Computed values

PBEsol gives PtTe2 in Pa-3 (remark: doubtful: the k-mesh, or the interpolation on it, may be too coarse) a mean linear thermal expansion coefficient at 300 K of 9.301 10⁻⁶/K and a mean Grüneisen parameter at 300 K of 1.733. Experimentally, PtTe2 (Cd(OH)2 type, P-3m1) has a linear thermal expansion coefficient of 5.8 10⁻⁶/K (powder, along a, 293 to 1143 K, high-temperature X-ray diffraction).